Computed values

Compound, Space group, System, Theory, Remark, Result
SrYAl3O7, Cmm2, -, r²SCAN, -, stiffness matrix element C44 34.5 GPa; stiffness matrix element C55 54.8 GPa; stiffness matrix element C66 62.1 GPa
Cu2Ni5Zn2, P-1, -, r²SCAN, -, V_zz at the Cu nucleus 1.63 ×10²¹ V/m²; EFG asymmetry (Cu) 0.52; abs(C_Q) for Cu 8.67 MHz; highest zero-field quadrupole resonance frequency of the Cu nuclei 4.53 MHz; V_zz at the Zn nucleus -1.49 ×10²¹ V/m²; EFG asymmetry (Zn) 0.17
C11H9Cl2N3O, P-1, -, r2SCAN+SOC, -, magnitude of the valence-band spin splitting 0.00 meV; valence-band spin-splitting strength α_v 0.00 eV Å; conduction-band spin splitting 0.00 meV; linear spin-splitting coefficient of the conduction band 0.00 eV Å
film of Nb (110) on CaF2 (111), -, -, r2SCAN+rVV10 with HSE06 band edges, -, n-type barrier height 2.81 eV
AgCl6Ir, C2, -, r2SCAN+rVV10 shifted to the HSE06 gap, -, "real part of the refractive index at 589 nm with the electric field 3° off the a axis 1.61; n (E ∥ b, λ = 589 nm) 2.15; refractive index (589 nm, nearly ⊥ ab plane) 2.13"
Ba2N2O12Si6Sr, P-3, -, r2SCAN+SOC, -, r²SCAN bandgap including SOC 5.31 eV
Zr3Pd3Al2Ga, Amm2, -, LDA, doubtful: it includes the strain energy of another functional's geometry, E_form -0.8 eV per atom
Ge3TaTi4, I4/mcm, -, r²SCAN, "metallic, and in good metals electrons carry most of the heat", K/μ 2.02; longitudinal wave velocity 5.75 km/s; v_t 3.14 km/s; mean sound speed 3.50 km/s; Debye temperature 412 K; glass limit of κ_lat 1.0 W/(m K)
MoMnIr6, P-6m2, -, r²SCAN, not the ground state, calculated band gap 0.0 eV
Ca2HfO4, Pbam, -, r²SCAN, -, largest phonon frequency in the Brillouin zone 665 cm^-1; first moment of the normalized phonon density of states 327 cm^-1; Θ_D from the first moment of the phonon DOS 628 K; maximum phonon gap 0 cm^-1; zero-point energy 60.9 meV/atom; c_v at 298 K 0.432 kJ/(kg K)
Fe4InTi, F-43m, "+2.4% biaxial strain in the (111) plane, other dimensions held", MACE-MPA-0 (machine-learned potential), -, energy relative to the unstrained structure 16.28 meV/atom; direction-averaged in-plane stress σ_ip (positive for tension) 7.680 GPa
K3CePr2Se6, C2/m, -, r2SCAN+rVV10, -, fully spin-polarised energy range at the top of the valence band 1.43 eV; absolute difference between majority- and minority-spin CBM energies 0.05 eV
Sr3MgAg2, P4/mmm, -, HSE06, -, K_0 23 GPa
Na2CeNpBr8, P-1, -, r2SCAN+U, -, energy above the hull (EAH) 40 meV/atom; crystallographic density D_x 4.22 g/cm^3
6H-perovskite Ba3MgO9Ru2, -, -, r²SCAN, -, V_zz at the Mg nucleus 0.27 ×10²¹ V/m²; EFG asymmetry (Mg) 0.00; abs(C_Q) for Mg 1.32 MHz; highest zero-field quadrupole resonance frequency of the Mg nuclei 0.395 MHz; V_zz at the Ru nucleus -0.76 ×10²¹ V/m²; EFG asymmetry (Ru) 0.00
AlHfZr6, P-6m2, on the lattice of Ti6HfAl, MACE-MPA-0 (machine-learned potential), without LO-TO splitting, maximum zone-center phonon frequency (no LO-TO splitting) 356 cm^-1
Cd2O3Zn, Imm2, "Li dopant on a Zn site, in the growth that favours it most", r2SCAN with HSE06 band edges, -, formation energy with the Fermi level at midgap 1.51 eV
AsHfZr, Pnma, -, r²SCAN, -, V_zz at the Hf nucleus 4.88 ×10²¹ V/m²; EFG asymmetry (Hf) 0.15; abs(C_Q) for Hf 398 MHz; highest zero-field quadrupole resonance frequency of the Hf nuclei 85.0 MHz; V_zz at the Zr nucleus 0.68 ×10²¹ V/m²; EFG asymmetry (Zr) 0.48
Gd2Mo2O7, I41/a, -, r2SCAN+U, without LO-TO splitting, maximum zone-center phonon frequency (no LO-TO splitting) 725 cm^-1
Br2Cl2MgRb2, I4/mmm, -, PBEsol, -, min. optical phonon freq. at Γ (imag. as negative) 47.97 cm^-1
Sr2NiZn, R3m, -, r2SCAN+rVV10, -, electronic density of states at the Fermi level N(E_F) 0.62 per eV per atom
"CsCl-type TmTl (110) grown on cubic Rb2Te (110), coincidence cell 3", -, -, r2SCAN+rVV10, -, minimum distance across the interface d_min 3.05 Å; interfacial dipole energy 2.02 eV
amorphous Si0.38Al0.37Y0.25OxNy (N/(N+O) = 0.5), -, -, r²SCAN, a learned potential made the glass, low-frequency dielectric constant 11.5
S8Ta2VW, Imm2, at 1 GPa, PBEsol+DMFT, -, max. long-lived d moment (PM state) 0.322 μ_B; maximum equal-time d-shell moment 1.813 μ_B; effective mass enhancement 1.091